First-principles data

triclinic Sr8Au2P (space group P-1) / r2SCAN / distance to the convex hull: 74 meV atom⁻¹ / cohesion energy: 2.78 eV atom⁻¹ / mass density: 3.95 g/cm³ / DFT+SOC formation energy: -0.544 eV atom⁻¹
Rb2TlScBr6 (space group R-3) / r2SCAN+rVV10 / distance to the convex hull: 34 meV atom⁻¹ / cohesion energy: 3.49 eV atom⁻¹ / mass density: 4.19 g/cm³ / DFT+SOC formation energy: -1.757 eV atom⁻¹
monoclinic Gd5C2Cl9 (space group P2_1/c) / r2SCAN+rVV10 / distance to the convex hull: 6 meV atom⁻¹ / cohesion energy: 5.24 eV atom⁻¹ / mass density: 4.61 g/cm³
monoclinic CaLa2Te4 (space group P2/m) / r2SCAN+rVV10 / distance to the convex hull: 90 meV atom⁻¹ / cohesion energy: 4.76 eV atom⁻¹ / mass density: 5.21 g/cm³ / DFT+SOC formation energy: -1.800 eV atom⁻¹
monoclinic ZnFeO(PO4) (space group Cc) / r2SCAN+U / distance to the convex hull: 38 meV atom⁻¹ / mass density: 4.17 g/cm³
triclinic K4Mo3O7(O2)4·2H2O (space group P-1) / r2SCAN / distance to the convex hull: 105 meV atom⁻¹ / cohesion energy: 4.36 eV atom⁻¹ / mass density: 3.09 g/cm³
SiSCl (space group P-1) / r2SCAN+rVV10 / distance to the convex hull: 45 meV atom⁻¹ / cohesion energy: 4.03 eV atom⁻¹ / mass density: 2.02 g/cm³
monoclinic LiSeH·H2O (space group C2/m) / r2SCAN+rVV10 / distance to the convex hull: 0.0 meV atom⁻¹ / cohesion energy: 3.28 eV atom⁻¹ / mass density: 2.31 g/cm³
Mn2O3 (space group R-3) / r2SCAN+U / distance to the convex hull: 64 meV atom⁻¹ / mass density: 5.23 g/cm³ [measured: Mn2O3 (bixbyite, Tl2O3 type, Ia-3): density 5.032 g/cm³ (298 K, X-ray density)]
tetragonal FrCuF4 (space group P4/mbm) / r2SCAN / distance to the convex hull: 0.0 meV atom⁻¹ / mass density: 5.78 g/cm³ / DFT+SOC formation energy: -2.160 eV atom⁻¹
orthorhombic LiCuPaTe3 (space group Cmcm) / r2SCAN+rVV10 / distance to the convex hull: 41 meV atom⁻¹ / cohesion energy: 4.18 eV atom⁻¹ / mass density: 6.79 g/cm³ / DFT+SOC formation energy: -0.825 eV atom⁻¹
monoclinic ZnCr2O7 (space group P2_1) / r2SCAN / distance to the convex hull: 49 meV atom⁻¹ / cohesion energy: 4.52 eV atom⁻¹ / mass density: 2.92 g/cm³
monoclinic BiPoO4 (space group Cc) / r2SCAN / distance to the convex hull: 31 meV atom⁻¹ / cohesion energy: 3.70 eV atom⁻¹ / mass density: 8.99 g/cm³ / DFT+SOC formation energy: -0.868 eV atom⁻¹
ZnPbP14 (space group Pnma) / r2SCAN / distance to the convex hull: 0.0 meV atom⁻¹ / cohesion energy: 3.34 eV atom⁻¹ / mass density: 3.42 g/cm³ / DFT+SOC formation energy: -0.100 eV atom⁻¹
triclinic Sb8Se3S9 (space group P-1) / r2SCAN+rVV10 / distance to the convex hull: 4 meV atom⁻¹ / cohesion energy: 3.22 eV atom⁻¹ / mass density: 4.91 g/cm³ / DFT+SOC formation energy: -0.298 eV atom⁻¹
tetragonal CsK2Ca2Cl7 (space group I4/mmm) / r2SCAN+rVV10 / distance to the convex hull: 34 meV atom⁻¹ / cohesion energy: 3.92 eV atom⁻¹ / mass density: 2.40 g/cm³
triclinic Na2AgZnF8 (space group P-1) / r2SCAN / distance to the convex hull: 38 meV atom⁻¹ / cohesion energy: 3.20 eV atom⁻¹ / mass density: 3.80 g/cm³
tetragonal Mg2B25 (space group P-4n2) / r2SCAN / distance to the convex hull: 0.0 meV atom⁻¹ / cohesion energy: 5.96 eV atom⁻¹ / mass density: 2.55 g/cm³
RbCuBr6 (space group P-1) / r2SCAN+rVV10 / distance to the convex hull: 49 meV atom⁻¹ / cohesion energy: 2.37 eV atom⁻¹ / mass density: 4.36 g/cm³
rhombohedral Na4Y3US8 (space group R-3m) / r2SCAN / distance to the convex hull: 7 meV atom⁻¹ / cohesion energy: 4.90 eV atom⁻¹ / mass density: 3.84 g/cm³ / DFT+SOC formation energy: -2.035 eV atom⁻¹
rhombohedral AgCoS2 (space group R-3m) / r2SCAN / distance to the convex hull: 0.0 meV atom⁻¹ / cohesion energy: 3.78 eV atom⁻¹ / mass density: 5.59 g/cm³
C6H22B10Ge2 (space group P2/c) / r2SCAN+rVV10 / distance to the convex hull: 78 meV atom⁻¹ / cohesion energy: 4.33 eV atom⁻¹ / mass density: 1.60 g/cm³
trigonal SrHgPaCl6 (space group P-31c) / r2SCAN+rVV10 / distance to the convex hull: 136 meV atom⁻¹ / cohesion energy: 4.05 eV atom⁻¹ / mass density: 3.75 g/cm³ / DFT+SOC formation energy: -2.105 eV atom⁻¹
orthorhombic CsMnNpCl6 (space group Imma) / r2SCAN+U / distance to the convex hull: 92 meV atom⁻¹ / mass density: 3.27 g/cm³